Computed values

Crystal; Space group; Theory; Remark; Result
Sc2Ge2Se5; #164; LDA; -; "unit cell volume 197.6 Å³; number of atoms in the cell 9"
vanadium cobalt germanide (V3Co4Ge4); #71; PBEsol; -; "unit cell volume 281.9 Å³; number of atoms in the cell 22"
intermetallic Ir3Fe3Ni; #63; MACE-MPA-0 (machine-learned potential); -; unit cell volume (28 atoms) 364.2 Å³
InAl4AsP4; #44; PET-OMat-S (machine-learned potential); -; "unit cell volume 446.6 Å³; number of atoms in the cell 20; volume per atom 22.33 Å³"
Hg6SSe4Te; P3m1; PET-MAD-S 1.6 (machine-learned potential); -; unit cell volume (12 atoms) 361.0 Å³
ZrNbGaC; P-6m2; HISS; -; unit cell volume (8 atoms) 122.4 Å³
In4GeS3; #139; r2SCAN; -; "unit cell volume 354.1 Å³; number of atoms in the cell 16"
C15 HfCr2; -; HSE06; -; unit cell volume (Z = 8) 347.0 Å³
MnSiO3; Pmma; r²SCAN+rVV10; not the ground state; "unit cell volume 117.3 Å³; number of atoms in the cell 10"
Nb4Au2CN; #164; r2SCAN; -; "unit cell volume 119.0 Å³; number of atoms in the cell 8"
intermetallic TiHf; #25; PBEsol; -; unit cell volume (6 atoms) 114.7 Å³
HfZr3W2Re6; P3m1; r2SCAN; -; "unit cell volume 211.4 Å³; number of formula units Z 1"
CuS6Br2; #2; r²SCAN+rVV10; -; "unit cell volume 203.3 Å³; number of atoms in the cell 9"
Cd2Zn2S3Se; Pm; RPBE; -; "unit cell volume 196.5 Å³; number of atoms in the cell 8; volume per atom 24.56 Å³"
Ba3O2(PO4); #8; r2SCAN; -; "unit cell volume 765.2 Å³; number of atoms in the cell 40"
scandium zirconium nitride (Sc2ZrN); #71; PBEsol; -; "unit cell volume 141.8 Å³; number of atoms in the cell 8"
TiWO5; Cc; r²SCAN+rVV10; -; "unit cell volume 313.0 Å³; number of atoms in the cell 28; volume per atom 11.18 Å³"
PbTa2O6; P4/mmm; HSE06; -; "unit cell volume 124.1 Å³; number of atoms in the cell 9"
intermetallic NbWRe2; #225; r2SCAN; -; "unit cell volume 252.0 Å³; number of formula units Z 4"
intermetallic HfIrNi; #63; r2SCAN; -; "unit cell volume 187.1 Å³; number of formula units Z 4"
monoclinic violet tungsten oxide; -; LDA; -; "unit cell volume 864.3 Å³; number of atoms in the cell 67; volume per atom 12.90 Å³"
intermetallic TiPtAl5; #123; PET-OMat-S (machine-learned potential); -; "unit cell volume 116.6 Å³; number of atoms in the cell 7"
AlInGa4P4As2; #8; MACE-MPA-0 (machine-learned potential); -; "unit cell volume 543.1 Å³; number of atoms in the cell 24"
Al2AsP; #115; r²SCAN+D3(BJ); -; "unit cell volume 85.41 Å³; number of formula units Z 1"
intermetallic Nb2RuAl3; #194; PBEsol; -; "unit cell volume 183.0 Å³; number of atoms in the cell 12; volume per atom 15.25 Å³"
intermetallic Ni4Pt7; #2; r2SCAN; -; "unit cell volume 153.0 Å³; number of atoms in the cell 11; volume per atom 13.91 Å³"
intermetallic PdCu2Ag6; #71; r2SCAN; -; unit cell volume (Z = 2) 284.1 Å³
OsAl3; P63/mmc; r2SCAN; -; "unit cell volume 123.2 Å³; number of formula units Z 2; volume per atom 15.40 Å³"
IrNi; I41/amd; HISS; -; "unit cell volume 96.67 Å³; number of formula units Z 4"
intermetallic La2Pd2Sn; #127; r²SCAN+SOC; -; unit cell volume (10 atoms) 247.9 Å³
nickel cobalt sulfide (NiCo3S4); #121; r²SCAN+rVV10; -; unit cell volume (16 atoms) 269.3 Å³
Pt12SiGe3; #111; PET-OMat-S (machine-learned potential); -; unit cell volume (16 atoms) 247.8 Å³